| crystal | functional | remark | result |
|---|---|---|---|
| amorphous Ge18In16S29Se37 | r²SCAN+rVV10 | a learned potential made the glass | ⟨Z*⟩ of Ge 2.60 e; ⟨Z*⟩ of In 2.96 e; ⟨Z*⟩ of S -1.73 e; ⟨Z*⟩ of Se -1.25 e |
| amorphous Hf0.74Sc0.26O1.87 | r²SCAN+rVV10 | a learned potential made the glass | ⟨Z*⟩ of Hf 4.96 e; ⟨Z*⟩ of O -2.50 e; ⟨Z*⟩ of Sc 3.85 e |
| amorphous Ge70Zr30 oxide | r²SCAN+rVV10 | a learned potential made the glass | ⟨Z*⟩ of Ge 3.51 e; ⟨Z*⟩ of O -1.96 e; ⟨Z*⟩ of Zr 4.85 e |
| amorphous SiZrOxNy (Si:Zr = 78:22, O:N = 71:29) | r²SCAN+rVV10 | a learned potential made the glass | ⟨Z*⟩ of N -2.28 e; ⟨Z*⟩ of O -1.98 e; ⟨Z*⟩ of Si 3.34 e; ⟨Z*⟩ of Zr 4.56 e |